formula & space group & case & theory & remark & result \\
\hline
Ca2MnPt3 & R-3m & - & DFT-r2SCAN & metallic, and in good metals electrons carry most of the heat & Pugh ratio (K/G) 2.16; longitudinal speed of sound 4.22 km s⁻¹; shear sound velocity 2.26 km s⁻¹; mean acoustic wave velocity 2.53 km s⁻¹; Debye temperature θ_D 283 K; κ_ph,min 0.69 W/m-K \\
NaGd2OsO6 & P21/c & - & DFT-r2SCAN & - & hole effective mass along the b axis 2.8 m0; hole effective mass at 21° from the normal to the bc plane 3.6 m0 \\
MgBeSi2As4 & I-4 & p-type transport & r2SCAN with spin–orbit coupling & - & Seebeck coefficient at 600 K and a carrier concentration of 1e+18 cm⁻³ 620 μV K⁻¹; Seebeck coefficient at 600 K and a carrier concentration of 1e+19 cm⁻³ 423 μV K⁻¹; Seebeck coefficient at 600 K and a carrier concentration of 1e+20 cm⁻³ 238 μV K⁻¹; Seebeck coefficient at 600 K and a carrier concentration of 1e+21 cm⁻³ 105 μV K⁻¹ \\
MgMoO4 & I41/amd & p-type transport & HSE06 with spin–orbit coupling & - & Seebeck coefficient at 300 K and a carrier concentration of 1e+18 cm⁻³ 780 μV K⁻¹; Seebeck coefficient at 300 K and a carrier concentration of 1e+19 cm⁻³ 582 μV K⁻¹; Seebeck coefficient at 300 K and a carrier concentration of 1e+20 cm⁻³ 387 μV K⁻¹; Seebeck coefficient at 300 K and a carrier concentration of 1e+21 cm⁻³ 206 μV K⁻¹ \\
HfRhPt6 & P4/mmm & - & DFT-r2SCAN & - & wavelength of the dip in R(λ) 660 nm; dip reflectance 58 % \\
NbSbO4 & Pna21 & O vacancy, site 4a at 0.08 0.7 0.44 & DD-RSH-CAM & further charges may be stable & (2+/1+) double donor level above the valence band 3.30 eV; (2+/1+) double donor level below the conduction band 1.00 eV; (1+/0) donor level above the valence band 3.33 eV; (1+/0) donor level below the conduction band 0.96 eV \\
perovskite-type NdRh3B & - & - & DFT-r2SCAN & - & Nd 5d PDOS at E_F (states/eV/Nd atom) 0.075; Rh 4d PDOS at E_F (states/eV/Rh atom) 0.83; B 2p PDOS at E_F (states/eV/B atom) 0.030 \\
Ga7AlO12 & P-1 & (010) surface, ending in O over Ga, O, Ga, 2 O, Ga, O, Ga, O, O and Al, from the bulk band edges & DFT-r2SCAN & - & conduction band minimum below the vacuum level 4.6 eV \\